DFT results

NpPuS3 (Pnma, #62) / DFT-r2SCAN / net magnetic moment μ 1.80 μB/atom
FeTiO3 (Cmcm, #63) / r2SCAN+U / net magnetic moment μ 0.00 μB/atom
NaBiPaS4 (Imma, #74) / r2SCAN+rVV10 / net magnetic moment μ 0.00 μB/atom
RbLaCdTe3 (Cmcm, #63) / r2SCAN+rVV10 / net magnetic moment μ 0.00 μB/atom
ThNpS2 (R-3m) / DFT-r2SCAN / net magnetic moment μ 1.00 μB/atom
SmScSi (I4/mmm) / DFT-r2SCAN (remark: 4f moments left out) / net magnetic moment μ 0.32 μB/atom
ordered HgSe0.875S0.125 (F-43m, #216) / DFT-r2SCAN / net magnetic moment μ 0.00 μB/atom
MoAs (P-6m2, #187) / DFT-r2SCAN / net magnetic moment μ 0.00 μB/atom